{"formula": "Au₆Cs₄S₅", "sg": "P31m, no. 157", "case": "for T = 300 K", "xc": "r2SCAN+rVV10", "percentage ratio of third-order to harmonic forces under classical thermal sampling": 23, "Γ_4ph as a percentage of Γ_total for heat-carrying phonons": 14, "wave-like tunneling share of κL in percent": 22}
{"formula": "TaSiAs", "sg": "P4/nmm, no. 129", "xc": "PBEsol + SOC", "plasma energy ħω_p [eV]": 2.2, "RMS Fermi speed [×10⁶ m/s]": 0.34, "N_↑(EF) + N_↓(EF) [per eV per atom]": 0.24, "electron-phonon coupling strength": 0.23, "electron-phonon coupling parameter for transport": 0.25, "phonon energy at which the cumulative transport electron-phonon coupling reaches half its total [meV]": 21}
{"formula": "Y₈C₃Se₄S", "sg": "R-3m, no. 166", "xc": "r²SCAN", "density of electronic states at εF [per eV per atom]": 0.23}
{"formula": "Co₃Sb", "sg": "Pm-3m, no. 221", "xc": "PET-OMat-S (machine-learned potential)", "aggregate compressional wave velocity VP [km s⁻¹]": 5.260, "transverse sound velocity vt of the polycrystalline aggregate [km s⁻¹]": 2.880, "elastic Debye temperature θD [K]": 410.0}
{"formula": "ScCoNiSi2", "sg": "I-4m2", "xc": "r²SCAN", "ΔEf [eV atom⁻¹]": -0.76}
{"formula": "12H-Ru₂Mn₂Ba₆Na₂O₁₇", "xc": "r2SCAN+U", "Vzz(Na) [×10²¹ V/m²]": -0.41, "(Vxx − Vyy)/Vzz at the Na site": 0.02, "Na NQCC (absolute value) [MHz]": 1.03, "highest nuclear quadrupole resonance frequency of sodium [MHz]": 0.516, "Vzz(Mn) [×10²¹ V/m²]": 0.28, "(Vxx − Vyy)/Vzz at the Mn site": 0.29}
{"formula": "Ba2Cu3F10", "sg": "C2/m", "xc": "r²SCAN", "effective hole mass parallel to b [m_e]": 0.96, "effective hole mass parallel to a [m_e]": 2.8}
{"formula": "Rh4PdGa3", "sg": "P4/mmm", "xc": "r²SCAN", "Rh 4d orbital occupancy per atom": 8.4, "DOS-weighted average of E − EF over occupied Rh 4d states [eV]": -2.61, "Pd 4d orbital occupancy per atom": 9.2, "DOS-weighted average of E − EF over occupied Pd 4d states [eV]": -2.88, "Ga 4s orbital occupancy per atom": 1.0, "DOS-weighted average of E − EF over occupied Ga 4s states [eV]": -7.50}
{"formula": "NpLaN₃", "sg": "Pnma, no. 62", "xc": "r²SCAN", "ΔEf [eV atom⁻¹]": -1.56}
{"formula": "NbCa₆O₈", "sg": "Fm-3m, no. 225", "xc": "r²SCAN", "volume per atom [Å3/atom]": 14.3}
{"formula": "MgRbSbI₆", "sg": "P312, no. 149", "case": "at a pressure of 4 GPa", "xc": "HSE06", "min. optical phonon freq. at Γ (imag. as negative) [cm^-1]": -25.00}
{"formula": "ordered BeSe₀.₅S₀.₅", "sg": "I-42d, no. 122", "case": "Be vacancy (V_Be)", "xc": "r2SCAN with HSE06 band edges", "remark": "further charges may be stable", "emission bandwidth at 300 K for electron capture by a center of charge -1 [eV]": 0.36}
{"formula": "ordered Sr₂.₅Ca₀.₅AlO₄F", "sg": "Fmm2, no. 42", "xc": "r²SCAN", "remark": "signs depend on the cell's orientation", "electronic contribution to the Pockels coefficient r42 [pm/V]": 0.03, "electronic contribution to the Pockels coefficient r23 [pm/V]": 0.03, "electronic contribution to the Pockels coefficient r51 [pm/V]": 0.00, "electronic contribution to the Pockels coefficient r33 [pm/V]": -0.05, "electronic contribution to the Pockels coefficient r13 [pm/V]": 0.00}
{"formula": "In₂ZrLa", "sg": "Pmmm, no. 47", "xc": "r²SCAN", "La 5d orbital occupancy per atom": 2.3, "DOS-weighted average of E − EF over occupied La 5d states [eV]": -1.87, "La 4f orbital occupancy per atom": 0.1, "DOS-weighted average of E − EF over occupied La 4f states [eV]": -1.08, "Zr 4d orbital occupancy per atom": 3.0, "DOS-weighted average of E − EF over occupied Zr 4d states [eV]": -1.54}
{"formula": "PbSb2O6-type nickel(II) antimonate", "xc": "PBEsol", "magnetic moment [μB/atom]": 0.22}
{"formula": "CaLa5P6", "sg": "C2/m", "xc": "r2SCAN+rVV10", "ρλ product along the least favorable axis [×10⁻¹⁶ Ω m²]": 30.8}